Calculated properties

| Crystal | Space group | Functional | Remark | Result |
|---|---|---|---|---|
| silver | - | LAK | - | electronic DOS in a window of about ±0.4 eV centered on the Fermi energy 0.295 states/eV per atom |
| FeAg3 | Pm-3m, #221 | PBE | not the ground state | electronic DOS in a window of about ±0.4 eV centered on the Fermi energy 1.143 states/eV per atom; spin polarization around the Fermi energy -75.94 %; largest atomic spin magnetic moment 3.016 μB |